First-principles data

* amorphous TiO2, O vacancy, mean over sites, Fermi level at the valence band's top, against O2 molecules: HSE (remark: this method failed its lab check; a learned potential made the glass) E_form for charge state +2 -3.47 eV
* CoRh3Sn8 (P422, tetragonal): r²SCAN ΔHf -0.24 eV per atom
* Cs4H4Te2O10·10H2O (P-1, triclinic): r²SCAN electric field gradient Vzz at Te 14.2 ×10²¹ V/m², ηQ(Te) 0.45
* YTaCo2 (P4/mmm, tetragonal): r²SCAN interband part of Im ε(ω) at a photon energy of 3 eV 18, interband part of Im ε(ω) at a photon energy of 5 eV 10
* W2B(211) [I4/mcm] deposited on WSi2(101) [I4/mmm]: r2SCAN+rVV10 work of separation 4.31 J m⁻², minimum interfacial distance 2.04 Å, work function of W2B minus that of WSi2 -0.34 eV
* ScPd3Au4 (Immm, orthorhombic): r²SCAN CIELAB lightness 80, CIELAB red-green coordinate a* -3, b* coordinate in CIELAB colour space -1, chroma C* 4
* Ag3(AsF6)F2 (C222, orthorhombic): r2SCAN+rVV10 electron effective mass along the b axis 0.62 m₀, me* along c 0.77 m₀, electron effective mass along a 0.81 m₀
* GaN(11-20) [P63mc] deposited on MgTiO3(01-12) [R-3]: r2SCAN+rVV10 work of separation 2.61 J m⁻², minimum interfacial distance 1.89 Å, interface dipole Δ 0.701 eV
* Y2AuZn7 (P-4m2, tetragonal): r²SCAN (remark: metallic, and in good metals electrons carry most of the heat) K/μ 3.81, longitudinal speed of sound 3.97 km s⁻¹, transverse speed of sound 1.75 km s⁻¹, average elastic wave velocity vm 1.98 km s⁻¹, Debye temperature 224 K, amorphous limit of the lattice thermal conductivity 0.60 W m⁻¹ K⁻¹
* Cs4FeSbCl12 (P4/mmm, tetragonal): r2SCAN+U+rVV10 electron effective mass mn* (density of states) 1.4 m₀, effective density of states at the conduction band edge at 300 K 4.2e+19 cm⁻³, spacing of the two lowest conduction bands in the spin channel of the CBM 0.27 eV, mh* 2.8 m₀, valence band DOS mass 3.7 m₀, effective density of states in the valence band at 300 K 1.8e+20 cm⁻³
* Mn2Fe5Si8O24 (Pnnm, orthorhombic): r2SCAN+U Mn magnetic moment -4.14 Bohr magnetons
* Ca4SnSe5 (C2/m, monoclinic): r2SCAN+rVV10 and r2SCAN hole–LO-phonon Fröhlich coupling αh 3.35, binding energy of the hole polaron 85 meV, polaronic hole mass 3.6 m₀, average longitudinal optical (LO) phonon energy 24 meV
* RbPbSb (P63mc, hexagonal): r2SCAN+rVV10 ΔE_hull 0.0 meV atom⁻¹, cohesive energy 2.66 eV per atom, theoretical density 5.78 g/cm³, formation energy with SOC -0.410 eV per atom
* Ti3O(10-10) [P-31c] deposited on BaTe(100) [Fm-3m]: r2SCAN+rVV10 (remark: this method failed a lab check: work of separation) work of separation 1.17 J m⁻²
* PdP2O6 (C2/c, monoclinic), mobile electrons: r2SCAN with spin–orbit coupling maximum power factor divided by relaxation time at 300 K 8.0 ×10¹⁰ W/(m K² s), maximum power factor divided by relaxation time at 600 K 9.6 ×10¹⁰ W/(m K² s), maximum power factor divided by relaxation time at 900 K 8.3 ×10¹⁰ W/(m K² s)
* RbNaLiBr3 (C2/m, monoclinic): r2SCAN+rVV10 mh* at 29° from [101] 11 m₀, hole eff. mass (b direction) 15 m₀, mh* at 17° from [10−1] 18 m₀